formula  symmetry  system  method  remark  result  experiment
tetragonal YNi4As2  P42/mnm  -  DFT (r2SCAN)  -  plasma frequency 2.83 eV; RMS Fermi velocity 2.48 ×10⁵ m/s; λ × ρ0 17.2 ×10⁻¹⁶ Ω m²; min. plasma freq. 2.42 eV; Drude plasma energy (maximum over directions) 3.51 eV; product of bulk resistivity and mean free path (ρ0λ) along the optimal axis 12.0 ×10⁻¹⁶ Ω m²  -
rhombohedral Zr2PdAl3  R-3m  uniaxial strain ∥ [1-100]: +3%, transverse dimensions constant  DFT (r2SCAN)  -  min. optical phonon freq. at Γ (imag. as negative) 111.8 1/cm  -
orthorhombic ordered Sr0.5Ca1.5Sn  Pmc21  -  r2SCAN+SOC  The undoped crystal's own electrons and holes change the coefficient by 10 μV/K or more up to 10¹⁸ per cm³ at 600 K and up to 10¹⁹ at 900 K, and the second set's often at heavier doping and lower temperature too. Those values, of which some even have their sign reversed, hang on the gap, and on giving electrons and holes the same relaxation time. r2SCAN usually makes a gap too narrow. HSE06 gives these bands a gap of 0.57 eV  intrinsic electrical conductivity divided by the relaxation time at 300 K 0.00015 ×10¹⁸ per Ω m s; intrinsic electrical conductivity divided by the relaxation time at 600 K 0.044 ×10¹⁸ per Ω m s; intrinsic electrical conductivity divided by the relaxation time at 900 K 0.39 ×10¹⁸ per Ω m s  -
SrMg2TcN4  Pmn21  -  DFT (r2SCAN)  -  me* along b 1.6 m_e; me* along c 2.2 m_e; me* along a 13 m_e  -
monoclinic La2SiO4(CN2)  P21/c  p-type conduction  HSE06+SOC  -  peak thermoelectric power factor per relaxation time at 300 K 14 ×10¹⁰ W/(m K² s); peak thermoelectric power factor per relaxation time at 600 K 28 ×10¹⁰ W/(m K² s); peak thermoelectric power factor per relaxation time at 900 K 37 ×10¹⁰ W/(m K² s)  -
chalcopyrite cadmium silicon arsenide  -  -  DFT (PBEsol)  -  average electron effective mass 0.05 m_e  -
V3W2Si3  Ibam  -  DFT (r2SCAN)  -  ΔHf -0.48 eV atom⁻¹  -
zinc-blende GaN  F-43m  -  hybrid DFT (HSE06)  -  calculated smallest direct gap 3.05 eV; calculated Eg^SOC 3.04 eV  band gap 3.3 eV (zincblende, low temperature)